W2GeSiO8 (space group Pmmm); PBE; volume of the unit cell 124.7 Å³; number of formula units Z 1
hexagonal-diamond Ge (space group No. 194); SevenNet-l3i5 (machine-learned potential); volume of the unit cell 95.57 Å³; number of atoms in the cell 4; volume per atom 23.89 Å³
CaRhGeN (space group No. 129); HISS; volume of the unit cell (Z = 2) 131.0 Å³
In2O3 (space group No. 62); SevenNet-l3i5 (machine-learned potential); volume of the unit cell 254.1 Å³; number of atoms in the cell 20; volume per atom 12.71 Å³
Cd3HgTe4 (space group Cm); Stillinger-Weber (force field); volume of the unit cell 542.6 Å³; number of atoms in the cell 16
LiSn3 (space group I4/mmm); r2SCAN; volume of the unit cell 196.9 Å³; number of formula units Z 2
MgTiNi2Bi2 (space group No. 122); r2SCAN+rVV10; volume of the unit cell 450.0 Å³; number of formula units Z 4
LiBa2AlSi2 (space group Ibam); r2SCAN; volume of the unit cell (24 atoms) 638.4 Å³